Within r2SCAN, Mn2HfGe2 (I4/mmm) is found to have a bulk modulus K of 127 GPa. Within MACE-MPA-0 (machine-learned potential), PtRh2Ru (I4/mmm) is found to have a bulk modulus K of 297 GPa. Positive charge carriers (holes) in ordered ZnSe0.25S0.75 (P-43m) was studied in HSE06+SOC, where its 900 K Seebeck coefficient when doped to 1e+18 carriers per cubic centimeter equals 716 μV/K, its 900 K Seebeck coefficient when doped to 1e+19 carriers per cubic centimeter equals 518 μV/K, its 900 K Seebeck coefficient when doped to 1e+20 carriers per cubic centimeter equals 324 μV/K and its 900 K Seebeck coefficient when doped to 1e+21 carriers per cubic centimeter equals 156 μV/K. RbNiSbF6 (P3) was studied in HSE06, where its net magnetic moment μ equals 0.22 μB per atom. Within PBEsol+DMFT, Rh6PdPt (Cmmm) is found to have a theoretical bandgap of 0.00 eV. LaBa3O4 (I4/mmm) was studied in HSE12s+SOC, where its theoretical bandgap equals 0.00 eV. Within r2SCAN+U+rVV10, KHgMnCl5 (C2/c) is found to have a valence-band separation Ev1 − Ev2 within the VBM spin channel of 0.06 eV. Within r2SCAN+SOC, positive charge carriers (holes) in CaGeB2O6 (R-3) is found to have a 300 K Seebeck coefficient when doped to 1e+18 carriers per cubic centimeter of 798 μV/K, a 300 K Seebeck coefficient when doped to 1e+19 carriers per cubic centimeter of 600 μV/K, a 300 K Seebeck coefficient when doped to 1e+20 carriers per cubic centimeter of 402 μV/K and a 300 K Seebeck coefficient when doped to 1e+21 carriers per cubic centimeter of 209 μV/K. NiMg4O5 (C2/m) was studied in r2SCAN+U, where its formation energy from the elements equals -2.69 eV atom⁻¹. Within r2SCAN+rVV10, Ac2CeCs3Te6 (C2/m) is found to have a valence-band separation Ev1 − Ev2 within the VBM spin channel of 0.83 eV and an energy separation between the spin-up and spin-down valence-band maxima of 0.80 eV. HfCoGe2 (P4/nmm) (+4.5% biaxial strain in the (110) plane, other dimensions held) was studied in r2SCAN (remark: without LO-TO splitting), where its highest phonon wavenumber at q = 0 (without LO–TO splitting) equals 289 1/cm. Within r2SCAN+rVV10, ZrTiO4 (P-421m) (-1% uniaxial strain along [001]) is found to have a directional harmonic mean hole mass ⟨1/mh*⟩⁻¹ of 2.359 mₑ, an E_strain of 1.492 meV atom⁻¹ and a uniaxial stress σ (positive in tension) of -3.993 GPa. La4CuGa (P4/mmm) was studied in BEEF-vdW, where its formation energy from the elements equals -0.23 eV atom⁻¹. Within PBEsol, AlRu2Ti (P4/mmm) is found to have an electronic density of states near the Fermi level (within about 0.2 eV) of 0.641 states/eV per atom and a mean magnitude of the group velocity on the Fermi surface of 3.859 10⁵ m/s. Ru(0001)/Ta-ended TaN(10−11) (tungsten carbide structure) was studied in r2SCAN+rVV10, where its work of separation W_sep equals 4.99 J/m², its work of adhesion Wad (at most 2γ_metal) equals 4.99 J/m², its wetting angle equals 57.5 ° and its separation between the metal and substrate slabs equals 2.26 angstrom. MgMn5TiP6O24 (P1) was studied in r2SCAN+U, where its magnesium electric field gradient (Vzz) equals 2.25 ×10²¹ V/m², its asymmetry parameter η of the Mg EFG tensor equals 0.72, its abs(CQ) for Mg equals 10.8 MHz, its highest Mg NQR frequency equals 3.00 MHz, its titanium electric field gradient (Vzz) equals 1.73 ×10²¹ V/m² and its asymmetry parameter η of the Ti EFG tensor equals 0.42. Within r2SCAN, Ca2HfRh5Si2 (P4/mbm) is found to have an average Bader volume of Ca of 12.1 Å³, an average Bader volume of Hf of 14.1 Å³, an average Bader volume of Rh of 21.1 Å³ and an average Bader volume of Si of 11.0 Å³. The Se_Sb defect in In5NAs3Sb (R3m) (1 in 4) was studied in r2SCAN+SOC, where its electronic density of states near the Fermi level (within about 0.4 eV) equals 0.074 states/eV per atom. Within r2SCAN, RuCs2O2F4 (C2/m) is found to have a ΔE_hull of 0.0 meV atom⁻¹, an E_coh per atom of 4.04 eV atom⁻¹ and a ρ of 4.70 g/cm3. Within r2SCAN, La2Ca3 (R-3m) is found to have an E_coh per atom of 2.82 eV atom⁻¹ and a ρ of 3.17 g/cm3. C4H4ON2S (P-1) was studied in r2SCAN+rVV10, where its abs(CQ) for S equals 35.3 MHz and its highest S NQR frequency equals 18.7 MHz. AgAl4Si (P4/mmm) was studied in PET-OMat-S (machine-learned potential) (remark: without LO-TO splitting), where its highest phonon wavenumber at q = 0 (without LO–TO splitting) equals 316 1/cm. Within HSE06, the (10-10) face of 10H-silicon carbide (P3m1) (Si2C2 (out of Si3C3) termination above Si4C4, from the bulk band edges) is found to have an E_vac − E_CBM of 3.26 eV. Measurements on SiC (6H, P63mc) find a surface electron affinity of 3.8 eV. CrFeF6 (R-3) (temperature: 300) was studied in r2SCAN+U, where its Γ_4ph/Γ_total of heat-carrying phonons at 300 K (r2SCAN+U, BTE) equals 8.0 % and its r2SCAN+U BTE phonon MFP at 50% thermal conductivity accumulation at 300 K equals 24.7 nm.